Simulation summary

Q: What does r2SCAN+rVV10 give for orthorhombic Na3BaSr2Sb2As (space group Amm2)?
A: The effective mass of electrons is 0.40 mₑ.

Q: What does HSE06 hybrid DFT give for Lu substituting for Hf in a-HfSiO (atomic ratio Hf:Si:O = 16.7:16.7:66.7) (remark: this method missed its lab check; a learned potential made the glass; only 3 of 6 sites gave a value)?
A: The σ[ε_vert(0→-1) − E_VBM] over sites is 0.52 eV.

Q: What does r2SCAN meta-GGA give for orthorhombic CsLi2BS3 (space group Pnma)?
A: The number of 5p electrons per cesium atom in filled states is 6.0, the band center ε_5p − E_VBM of occupied Cs states is -7.85 eV, the number of 2p electrons per boron atom in filled states is 2.3, the number of 3p electrons per sulfur atom in filled states is 4.9 and the band center ε_3p − E_VBM of occupied S states is -1.69 eV.

Q: What does HSE06 hybrid DFT give for p-type conduction in rhombohedral ErHCl (space group R-3m)?
A: The S at carrier concentration 1e+18 cm⁻³ and T = 300 K is -22 uV/K, the S at carrier concentration 1e+19 cm⁻³ and T = 300 K is -22 uV/K, the S at carrier concentration 1e+20 cm⁻³ and T = 300 K is -20 uV/K and the S at carrier concentration 1e+21 cm⁻³ and T = 300 K is 6 uV/K.

Task: estimate the r2SCAN+rVV10 and r2SCAN result for hexagonal AcCl3 (actinium trichloride) (space group P63/m).
Answer: frequency of the most intense IR-active phonon 152 1/cm, absolute infrared intensity of the most intense band 344 km/mol, sum of IR intensities 674 km/mol and max. polar LO freq. 234 1/cm

Q: What does r2SCAN meta-GGA give for orthorhombic Cu2HgGeSe2Te2 (space group Fmm2) (+1.6% biaxial strain in the (010) plane)?
A: The density of states within about 0.2 eV of the Fermi energy is 0.098 states/eV per atom, the strain energy is 4.118 meV/atom and the avg. in-plane stress (+ = tension) is 1.553 GPa.

Task: estimate the r2SCAN+rVV10 result for a-LaAlHfOx (La:Al:Hf = 35:33:32) (remark: a learned potential made the glass; this method failed its lab check; its conductivities tend to be low).
Answer: AF thermal conductivity at 600 K 0.891 W m-1 K-1

Q: What does r2SCAN meta-GGA give for rhombohedral NiTi3S6 (space group R-3)?
A: The 1D u_rms(Ni) at 298 K is 0.095 Å, the 1D u_rms(Ti) at 298 K is 0.086 Å and the 1D u_rms(S) at 298 K is 0.077 Å.

Task: estimate the r2SCAN meta-GGA result for orthorhombic Cm4Rh3Cu (space group Pmm2).
Answer: Cm-6d N(E_F) in states per eV per Cm atom 0.60, Cm-5f N(E_F) in states per eV per Cm atom 0.088, PDOS(E_F) of rhodium 4d orbitals per eV per atom of Rh 0.25 and PDOS(E_F) of copper 3d orbitals per eV per atom of Cu 0.077

Task: estimate the r2SCAN meta-GGA result for rhombohedral SrCu2Ga (space group R-3m).
Answer: wavenumber shift per unit pressure of the highest-lying mode 5.5 cm-1/GPa, Grüneisen parameter of the highest-frequency mode 1.43, lowest Grüneisen parameter among modes from 50 cm-1 upward 1.1 and K_0 58 GPa

Task: estimate the r2SCAN meta-GGA result for hexagonal Zr2TiC (space group P-6m2).
Answer: unit cell dimension a 3.182 Å, lattice constant c 15.72 Å, density 5.840 g/cm^3 and nearest-neighbor distance averaged over all atoms 2.438 Å

Task: estimate the r2SCAN+rVV10 result for triclinic C12H14N4O5 (space group P-1).
Answer: number of 2p electrons per nitrogen atom in filled states 3.7 and band center ε_2p − E_VBM of occupied N states -5.29 eV

Task: estimate the r2SCAN meta-GGA result for monoclinic ThZr2F12 (space group C2/m).
Answer: C44 55.9 GPa, C55 51.7 GPa, C66 63.5 GPa, C15 -0.7 GPa, C25 3.7 GPa and C35 -13.8 GPa

Task: estimate the r2SCAN with HSE06 band edges result for Si substituting for P in wurtzite gallium(III) phosphide.
Answer: (0/-) acceptor level above the valence band 0.06 eV and (0/-) acceptor level below the conduction band 2.11 eV
In experiments on GaP (F-43m), the defect level above the valence band is 0.21 eV (for Si, acceptor). In experiments on GaP (zincblende, F-43m), the defect level above the valence band is 0.203 eV (for Si, acceptor).

Q: What does r2SCAN meta-GGA give for EuMg5 (space group P6/mmm)?
A: The density of states within about 0.2 eV of the Fermi energy is 0.843 states/eV per atom, the degree of spin polarisation around E_F is 32.70 % and the maximum local spin moment is 7.044 μ_B.

Q: What does HSE06 hybrid DFT give for tetragonal InSn2Br5 (space group I4/mcm) (remark: or more)?
A: The HSE06 electron effective mass along the heaviest direction is 50 mₑ.

Q: What does rev-vdW-DF2 give for rhombohedral ZrTiSe2H2Br2 (space group R3m) (2 + 2 superlattice)?
A: The V/N is 17.9 Å³/atom.

Task: estimate the r2SCAN meta-GGA result for a (10-10)-oriented surface of trigonal NiRh3Ga2 (space group P-3m1) (top layer RhGa, then NiRh).
Answer: surface formation energy 2.13 J m-2

Q: What does r2SCAN meta-GGA give for orthorhombic LaYCo (space group Immm) (-0.8% uniaxial strain along [100]) (remark: without LO-TO splitting)?
A: The maximum zone-center phonon frequency (no LO-TO splitting) is 179 1/cm.

Task: estimate the r2SCAN+rVV10 result for tetragonal Cs2PtI2Cl4 (space group I4/mmm).
Answer: energy above the hull (EAH) 30 meV/atom, E_coh 3.11 eV/atom, density 4.95 g/cm^3 and heat of formation with spin-orbit effects included -1.352 eV/atom

Q: What does r2SCAN meta-GGA give for ZrRu3C (space group Pm-3m)?
A: The mean Bader effective charge Q_B of Zr is 1.76 e, the mean Bader effective charge Q_B of Ru is -0.24 e and the mean Bader effective charge Q_B of C is -1.03 e.

Q: What does r2SCAN+rVV10 and r2SCAN give for Sr5Al2As6 (space group Pbam)?
A: The electron–LO-phonon coupling constant α_e is 0.732, the electron polaron binding energy E_p is 18 meV, the conduction-band polaron mass is 0.42 mₑ, the Fröhlich electron-phonon coupling parameter for holes is 1.13, the binding energy of the hole polaron is 27 meV and the hole effective mass including the polaron correction is 0.80 mₑ.

Q: What does r2SCAN shifted to the HSE06 gap give for orthorhombic FrY2F7 (space group Cmmm)?
A: The zero-frequency electronic refractive index is 1.50, the ε_∞ is 2.25, the n(589 nm) is 1.51, the Δn (long-wavelength limit) is 0.011, the birefringence at a wavelength of 589 nm is 0.012 and the V-number is 91.

Q: What does r2SCAN+rVV10 give for orthorhombic SrAuScTe3 (space group Cmcm)?
A: The Sr-site V_zz is -1.30 ×10²¹ V/m², the asymmetry parameter η of the Sr EFG tensor is 0.87, the unsigned quadrupole coupling constant (QCC) of Sr is 9.62 MHz, the maximum strontium nuclear quadrupole resonance (NQR) frequency is 1.50 MHz, the Sc-site V_zz is 1.77 ×10²¹ V/m² and the asymmetry parameter η of the Sc EFG tensor is 0.64.

Task: estimate the r2SCAN+rVV10 result for tetragonal CaAg2BiSb (space group P4/nmm).
Answer: mean Bader effective charge Q_B of Ca 1.47 e, mean Bader effective charge Q_B of Ag -0.29 e, mean Bader effective charge Q_B of Bi -0.14 e and mean Bader effective charge Q_B of Sb -0.76 e

Task: estimate the r2SCAN with HSE06 band edges result for N substituting for Se in cubic ruthenium diselenide (in the growth that favours it most) (remark: further charges may be stable).
Answer: E_form (E_F at midgap) 3.44 eV

Task: estimate the r2SCAN+rVV10 result for Cu2(OH)3Cl (space group P21/m) (at 300 K).
Answer: third-order force as a percentage of the second-order force for classical thermal displacements 19

Q: What does r2SCAN meta-GGA give for orthorhombic Cr2Pd8Ge (space group Immm)?
A: The PDOS(E_F) of chromium 3d orbitals per eV per atom of Cr is 1.65, the PDOS(E_F) of palladium 4d orbitals per eV per atom of Pd is 0.45, the PDOS(E_F) of germanium 4s orbitals per eV per atom of Ge is 0.071 and the PDOS(E_F) of germanium 4p orbitals per eV per atom of Ge is 0.27.

Q: What does r2SCAN meta-GGA give for tetragonal HfNiPtZn (space group I-4m2) (remark: metallic, and in good metals electrons carry most of the heat)?
A: The Pugh ratio (K/G) is 3.47, the P-wave velocity V_P is 4.27 km s⁻¹, the transverse sound velocity is 1.95 km s⁻¹, the average elastic wave velocity v_m is 2.20 km s⁻¹, the Debye temperature is 266 K and the minimum lattice contribution to the thermal conductivity is 0.75 W m-1 K-1.

Q: What does r2SCAN meta-GGA give for In4I2BrCl (space group Cm) (remark: doubtful: it includes the strain energy of another functional's geometry)?
A: The E_mix (ref. In2IBr and In2ICl, both P-1) is -0.036 meV/atom.

Q: What does r2SCAN+rVV10 give for Ba3SrCl8 (space group I4/mmm)?
A: The electron density-of-states effective mass is 0.83 mₑ, the conduction-band effective DOS at room temperature is 1.9e+19 cm^-3, the energy separation between the two lowest conduction bands is 0.39 eV, the m_h is 1.4 mₑ, the hole density-of-states effective mass is 4.3 mₑ and the effective density of states for holes at room temperature is 2.3e+20 cm^-3.

Task: estimate the DFT (PBEsol) result for tetragonal SnCdZn6Se8 (space group P-42m) (remark: doubtful: the cell is unstable against strain in DFT).
Answer: C11 72.17 GPa, C12 49.09 GPa, C13 49.10 GPa, C33 73.45 GPa and C44 -136.8 GPa